Computed values

C15 Pt2Sr
functional: LDA
average DOS within approximately ±0.2 eV of the Fermi level: 0.659 states/eV per atom

BiCdTe3Tl in R3m
functional: HSE06
HSE06 bulk modulus: 31 GPa
modulus of rigidity from HSE06: 13 GPa
E (HSE06): 35 GPa

RbLiSe in P4/nmm
functional: PBEsol
stiffness matrix element C13: 15.76 GPa
stiffness matrix element C33: 35.49 GPa
stiffness matrix element C44: 11.42 GPa
VRH Poisson's ratio: 0.249
vL (polycrystal): 3.419 km/s
S-wave velocity of the polycrystalline material: 1.978 km/s

As4LaRu4Sr in P4/mmm
functional: r2SCAN
V/N: 20 Å³ per atom

Y2TeF4 in R-3m
functional: r2SCAN
V/N: 15 Å³ per atom

Ca2Co3MnSi4 in C222, double counting: fixed, kelvin: 600
functional: PBEsol+DMFT at 600 K with a fixed double counting, paramagnetic
DMFT gap in the paramagnetic phase: 0.0 eV
long-time μ_loc (DMFT): 2.1 μ_B
equal-time local moment from DMFT: 2.67 μ_B

AsRb3Se4 in R3c, temperature: 300
functional: Boltzmann equation in PET-MAD, on a structure that the potential relaxed and DFT didn't
mean phonon thermal conductivity κph at room temperature from the Peierls-Boltzmann equation with a learned interatomic potential: 0.30 W m-1 K-1
κL along the highest-κL direction (BTE, MLIP, 300 K): 0.31 W m-1 K-1
smallest eigenvalue of κ_lat (ML potential, phonon BTE, T = 300 K): 0.27 W m-1 K-1
κL anisotropy (max/min) at room temperature from the phonon BTE with an ML potential: 1.16
mean lattice contribution to the thermal conductivity at room temperature with all elements monoisotopic (Boltzmann equation, machine-learnt potential): 0.30 W m-1 K-1
mean relative phonon linewidth at room temperature (BTE, machine-learning potential): 6.3 %

Al3NiRu2 in P-3m1
functional: LDA
V/N: 12 Å³ per atom

CdS4Tm2 thiospinel
functional: r2SCAN
remark: 4f moments left out
magnetic moment: 0.0 μ_B/atom

Li3S4V in I-42m
functional: r2SCAN
ρ: 2.02 g/cm³
decomposition energy (negative if stable): 17 meV per atom
E_coh: 3.90 eV/atom

K2Mo3Se3 in P-6m2
functional: r2SCAN
ρ: 5.09 g/cm³
decomposition energy (negative if stable): 90 meV per atom
E_coh: 4.06 eV/atom

zinc-blende palladium hydride
functional: PBEsol with the coupling to phonons
linear specific heat coefficient: 1.42 mJ/(mol K²)